Calculated properties

- tetragonal AgAlSiO₄ in I-4: PET-OMAD-S (machine-learned potential) lowest optical phonon at the zone centre (negative if imaginary) 67.12 cm⁻¹, mean linear thermal expansion coefficient at 300 K 6.199 10⁻⁶/K, mean Grüneisen parameter at 300 K 0.679, heat capacity at constant pressure at 300 K 121.24 J/(mol K), entropy at 298.15 K 139.58 J/(mol K)
- NiCo2RhO6 in R3: r2SCAN+U energy above hull 90 meV/atom, states at Fermi level 0.32 per eV per atom, unenhanced Sommerfeld coefficient 7.6 mJ/(mol K²), density 6.47 g/cm³
- tetragonal Zr₂CoH₅ in P4/ncc: r2SCAN energy above hull 43 meV/atom, cohesive energy 3.94 eV/atom, states at Fermi level 0.21 per eV per atom, unenhanced Sommerfeld coefficient 3.84 mJ/(mol K²), density 6.10 g/cm³
- triclinic PdCu₄Ni₂ in P-1: PBEsol+DMFT electronic heat capacity coefficient γ 18.053 mJ/(mol K²)